Simulation summary

At the r²SCAN level, rutile ZnF2 (P42/mnm) (at 300 K) shows a lattice thermal conductivity (κ_l) along [100] of 7.0 W/m·K, a b-axis lattice thermal conductivity of 7.0 W/m·K and a phonon thermal conductivity parallel to c of 9.2 W/m·K.